PBEsol predicts that rhombohedral F6MoRb (space group R-3, No. 148) has a unit cell volume (hexagonal axes) of 399.4 Å³ and a number of formula units Z of 3.

PBE predicts that cubic Cs2GdH6K (space group Fm-3m, No. 225) has a unit cell volume (40 atoms) of 931.6 Å³ and a volume per atom of 23.29 Å³.

r²SCAN+D3(BJ) predicts that rhombohedral InSc3Te6 (space group R3m, No. 160) has a unit cell volume (hexagonal axes) of 913.1 Å³ and a number of atoms in the cell of 30.

PBEsol predicts that ZrO2 (space group Pnma) has a unit cell volume (Z = 4) of 251.6 Å³.

PET-OMAD-S (machine-learned potential) gives trigonal Al6IrMo4Rh (space group P-3m1, No. 164) a unit cell volume of 172.0 Å³ and a number of atoms in the cell of 12.

r²SCAN+D3(BJ)-ATM gives monoclinic ordered Mg0.5Zn0.5O (space group C2/m, No. 12) a unit cell volume of 150.9 Å³, a number of atoms in the cell of 16 and a volume per atom of 9.434 Å³.

r²SCAN+rVV10 predicts that trigonal HgNSi (space group P-3m1, No. 164) has a unit cell volume of 97.50 Å³ and a number of formula units Z of 2.

PBE predicts that rhombohedral chromium(III) sulfide has a unit cell volume (hexagonal axes, 30 atoms) of 505.4 Å³.

r²SCAN gives triclinic Ge6SbSc3Te12 (space group P-1, No. 2) a unit cell volume of 654.5 Å³ and a number of formula units Z of 1.

rVV10 predicts that Sr2Pb4I5Br7 (space group Pm) has a unit cell volume of 700.2 Å³ and a number of formula units Z of 1.

HSE06+D3(BJ) gives Re3S5Se (space group P3m1) a unit cell volume (9 atoms) of 153.8 Å³ and a volume per atom of 17.09 Å³.

r²SCAN predicts that triclinic O23Zr12 (space group P1, No. 1) has a unit cell volume of 423.1 Å³, a number of atoms in the cell of 35 and a volume per atom of 12.09 Å³.

MEAM (force field) gives B1 titanium carbide a unit cell volume of 86.35 Å³ and a number of atoms in the cell of 8.

HSE06 gives Ta2CrIr (space group P4/mmm) a unit cell volume (Z = 1) of 60.93 Å³.

WC predicts that rhombohedral Si7Sn (space group R-3m, No. 166) has a unit cell volume (hexagonal axes) of 1043 Å³ and a number of formula units Z of 6.

PBE predicts that Hg2SeTe (space group R3m) has a unit cell volume (hexagonal axes) of 410.2 Å³, a number of atoms in the cell of 12 and a volume per atom of 34.18 Å³.

BEEF-vdW predicts that Y12AlSn3 (space group P4/mmm) has a unit cell volume (16 atoms) of 447.3 Å³.

MACE-MPA-0+D3(BJ) (machine-learned potential) gives YAH (yttrium orthoaluminate) a unit cell volume of 118.5 Å³, a number of atoms in the cell of 10 and a volume per atom of 11.85 Å³.

SCAN+rVV10 gives orthorhombic K2P2Pt (space group Cmcm, No. 63) a unit cell volume of 511.7 Å³ and a number of formula units Z of 4.

PET-OMAD-S+D3(BJ) (machine-learned potential) gives orthorhombic mercury selenide (HgSe) (space group Pnma, No. 62) (remark: doubtful: it relaxed to a cell whose proportions differ from the given one's by over 8%) a unit cell volume (Z = 4) of 198.4 Å³.

r²SCAN gives Hf2ON2 (space group C2/c) a unit cell volume (60 atoms) of 751.2 Å³.

PBEsol predicts that tetragonal MnPt4Ru5 (space group P4/mmm, No. 123) (remark: not the ground state; doubtful) has a unit cell volume of 137.0 Å³ and a number of formula units Z of 1.

SevenNet-l3i5 (machine-learned potential) predicts that rhombohedral CdPbTe2 (space group R3m, No. 160) has a unit cell volume (hexagonal axes) of 502.5 Å³ and a number of formula units Z of 3.

r²SCAN predicts that tetragonal MoO6Re (space group P4/mmm, No. 123) has a unit cell volume of 107.0 Å³, a number of formula units Z of 1 and a volume per atom of 13.37 Å³.

r²SCAN+SOC predicts that TiAu3 (space group I4/mmm) has a unit cell volume of 134.6 Å³ and a number of atoms in the cell of 8.

MACE-MPA-0 (machine-learned potential) gives orthorhombic O4RuTa (space group Cmmm, No. 65) a unit cell volume (12 atoms) of 139.5 Å³ and a volume per atom of 11.62 Å³.

PBEsol gives rhombohedral CdS4Zn3 (space group R3m, No. 160) a unit cell volume (hexagonal axes) of 492.2 Å³, a number of formula units Z of 3 and a volume per atom of 20.51 Å³.

r²SCAN gives cubic HgSr (space group Pm-3m, No. 221) a unit cell volume of 62.42 Å³ and a number of atoms in the cell of 2.

r²SCAN+U predicts that monoclinic Fe2Li5O7 (space group Cc, No. 9) has a unit cell volume (56 atoms) of 591.9 Å³.

PBEsol+D3(BJ) gives tetragonal MgO5Sr4 (space group I4/mmm, No. 139) a unit cell volume (20 atoms) of 305.1 Å³.

vdW-DF3-opt2 predicts that rhombohedral S8Zr5 (space group R-3m, No. 166) has a unit cell volume (hexagonal axes) of 802.6 Å³ and a number of atoms in the cell of 39.

LDA predicts that trigonal Ir3Ru3W2 (space group P-3m1, No. 164) has a unit cell volume of 222.0 Å³ and a number of atoms in the cell of 16.